Calculated properties

At the r2SCAN level, Sr$_2$MgZrS$_5$ (space group Cmc2$_1$, no. 36) shows an energy above hull of 36 meV/atom, a cohesive energy of 4.91 eV/atom and a density of 3.51 g/cm³. According to r2SCAN, ZrVGe (space group P4/nmm, no. 129) has a largest spin moment within a sphere of 0.94 μB. At the r2SCAN level, gamma-erbium trihydride shows a mean Bader basin volume (Er) of 13.9 Å³ and a mean Bader basin volume (H) of 7.5 Å³. According to r²SCAN+rVV10, Sc$_2$NiIn$_2$Sn$_4$ (space group Cmmm, no. 65) has a net magnetic moment of 0.00 μB per atom. According to r²SCAN+rVV10 shifted to the HSE06 gap, C12H15ClN2OS (space group P-1) has a refractive index at long wavelengths of 1.72, an electronic permittivity of 2.97, a refractive index at 589 nm of 1.76, a birefringence at long wavelengths of 0.199, a birefringence at 589 nm of 0.223 and a Abbe number of 28. According to HSE06, C4H2N5O6Rb (space group Pc) has a computed least direct gap of 3.99 eV and a computed band gap with spin-orbit coupling of 3.98 eV. At the LDA level, BeAg2TiS4 (space group I-42m) shows a computed smallest direct gap of 1.123 eV. According to PBEsol, CsRbSbF5 (space group Amm2) (+1.6% biaxial strain in the (100) plane) has a lowest optical phonon at the zone centre (negative if imaginary) of 16.54 cm⁻¹, a mean electronic relative permittivity of 2.436 and a long-wavelength refractive index (mean over directions) of 1.561. At the r2SCAN level, FePt$_4$ZnGa$_2$ (space group P4/mmm, no. 123) shows a sizes of spin moments (with spin-orbit coupling, Fe) of 3.28 μB. At the r2SCAN level, FePtAl$_2$ (space group Fm$\bar{3}$m, no. 225) shows an interband ε2 (3 eV) of 7.7 and an interband ε2 (5 eV) of 8.1. At the r2SCAN level, Mg2NiRh2PdZn2 (space group P-4m2) shows a volume of 13.7 Å³ per atom. According to r2SCAN, Cr$_5$Ir (space group P4/mmm, no. 123) has a mean interband ε2 from 800 to 2500 nm of 25.